Cm2(CN2)NCl (Cmmm) by r2SCAN => ΔE<sub>hull</sub> 0.0 meV/atom, cohesive energy of the solid 5.86 eV per atom, density ρ 8.33 g/cm³, total magnetic moment 0.00 μB per formula unit, E<sub>form</sub> (SOC) -1.437 eV per atom
B7N4Sb3 (I-4m2) by PET-OMat-S (machine-learned potential) => formation energy from the elements 0.21 eV per atom
Ba5Mo2O10 (Cc), (010) surface, ending in half a plane of Ba4O2 over O, from the bulk band edges by HSE06 => valence band maximum below the vacuum level 2.86 eV
β-Si<sub>3</sub>N<sub>4</sub>, C–O complex (C<sub>Si</sub>–O<sub>N</sub>) by r2SCAN (remark: C_Si–O_N(-7) can rearrange into a lower defect; the host may rearrange around C_Si–O_N(-7); C_Si–O_N(-7) may not be converged; some electrons of C_Si–O_N(-7) may be the host's own; C_Si(-4) can rearrange into a lower defect; some electrons of C_Si(-4) may be the host's own; C_Si(-4) may not be converged; the host may rearrange around O_N(-3); some electrons of O_N(-3) may be the host's own) => binding energy E<sub>b</sub> (> 0 is attractive) for C<sub>Si</sub>′′′′ + O<sub>N</sub>′′′ ⇌ (C<sub>Si</sub>–O<sub>N</sub>)′′′′′′′ 0.61 eV
TaNiGe (#62) by r2SCAN => reflectance at a wavelength of 450 nm 48 %, reflectance at a wavelength of 550 nm 48 %, reflectance at a wavelength of 633 nm 50 %, reflectance at a wavelength of 650 nm 50 %
La<sub>3</sub>Au<sub>4</sub>Zn<sub>4</sub> (#71) by r2SCAN => K<sub>0</sub> 82 GPa
CdPtCl<sub>6</sub> (#163) by r2SCAN+rVV10 (remark: without LO-TO splitting) => highest phonon wavenumber at q = 0 (without LO–TO splitting) 339 cm⁻¹
Rb<sub>2</sub>ZrBr<sub>8</sub> (#12) by r2SCAN with spin–orbit coupling => r2SCAN gap with SOC 2.10 eV
MgPt<sub>2</sub>Zn<sub>6</sub> (#12) by r2SCAN => ρλ along the worst axis 14.8 ×10⁻¹⁶ Ω m²
Sc5MgRh6 (Immm) by r2SCAN => Im ε<sub>inter</sub> at ħω = 0.5 eV 65, Im ε<sub>inter</sub> at ħω = 0.75 eV 57, Im ε<sub>inter</sub> at ħω = 1 eV 47, Im ε<sub>inter</sub> at ħω = 1.25 eV 31, Im ε<sub>inter</sub> at ħω = 1.5 eV 20, Im ε<sub>inter</sub> at ħω = 2 eV 11
YbPdF<sub>4</sub> (#140) by r2SCAN => B/G 2.89, speed of sound (longitudinal) 4.61 km s⁻¹, shear wave velocity 2.24 km s⁻¹, Debye-averaged speed of sound 2.52 km s⁻¹, Debye temperature θ<sub>D</sub> 314 K, minimum lattice thermal conductivity 0.89 W/(m K)
Sc6GeSi2Se3 (C2/m) by r2SCAN => K<sub>0</sub> 80 GPa
TlF<sub>5</sub> (#8) by r2SCAN with spin–orbit coupling => spin-splitting energy ΔE (VB) 0.00 meV, SOC-induced conduction-band spin splitting 0.00 meV
karrooite (MgTi2O5) (Cmcm), interstitial H by r2SCAN with HSE06 band edges (remark: further charges may be stable) => zero-phonon transition energy for hole capture by the q = 0 defect 3.85 eV, Franck-Condon shift d<sub>FC</sub> for capture of a hole by a center of charge 0 0.82 eV, mean phonon energy ħω for hole capture at q = 0 83 meV, HR factor S, lower limit (h⁺ capture, charge state 0) 9.9, ΔE<sub>b</sub> (classical, nonradiative hole capture, q = 0) 2.79 eV, PL band maximum ħω_max for radiative capture of a VBM hole in charge state 0 3.03 eV
KHo(CO<sub>3</sub>)<sub>2</sub> (#15) by r2SCAN => K-projected ⟨ω<sub>ph</sub>⟩ 127 cm⁻¹, Ho-projected ⟨ω<sub>ph</sub>⟩ 136 cm⁻¹, C-projected ⟨ω<sub>ph</sub>⟩ 1015 cm⁻¹, O-projected ⟨ω<sub>ph</sub>⟩ 500 cm⁻¹
NaEuAs2O7 (C2) by r2SCAN => hole effective mass along [010] 4.6 mₑ, m<sub>h</sub> at 18° to the (100) plane normal 7.1 mₑ, m* of holes at 18° from the c-axis 18 mₑ